Computed values

Cu1 F6 Ge1 (P-1, #2), neutral Cu vacancy defect, 32-atom simulation cell; r2SCAN meta-GGA; mean outward shift of the defect site's first shell of neighbours: 0.064 Å; largest shift of a host atom: 0.285 Å